According to r²SCAN, Mg5AgAu2 (space group Pbam) has an unscreened Drude plasma energy of 6.66 eV, a minimum unscreened plasma energy over polarizations of 6.22 eV, a lowest bulk plasmon energy of 9.04 eV, a plasmonic figure of merit −ε′/ε″ at 633 nm of 2.1, a solar-weighted absorptance of an optically thick sample of 16 % and a luminous transmittance of a 10 nm thick film of 30 %.
At the r²SCAN level, GaV$_2$Ta (space group P4/mmm) shows an unscreened Drude plasma energy of 2.87 eV, a minimum unscreened plasma energy over polarizations of 1.81 eV, a lowest bulk plasmon energy of 19.74 eV, a solar-weighted absorptance of an optically thick sample of 45 %, a luminous transmittance of a 10 nm thick film of 17 % and a hyperbolic bandwidth of 0.00 eV.
At the r²SCAN level, Ga$_3$RhLa (space group Cmcm) shows an unscreened Drude plasma energy of 3.48 eV, a minimum unscreened plasma energy over polarizations of 2.90 eV, a lowest bulk plasmon energy of 13.70 eV, a plasmonic figure of merit −ε′/ε″ at 633 nm of 0.02, a solar-weighted absorptance of an optically thick sample of 45 % and a luminous transmittance of a 10 nm thick film of 28 %.
According to r²SCAN, Pd5Ag2Sn (space group I4/mmm) has an unscreened Drude plasma energy of 3.34 eV, a plasmonic figure of merit −ε′/ε″ at 633 nm of 0.49, a solar-weighted absorptance of an optically thick sample of 33 %, a luminous transmittance of a 10 nm thick film of 25 %, a hyperbolic bandwidth of 0.00 eV and a mean imaginary part of the interband dielectric function from 800 to 2500 nm of 64.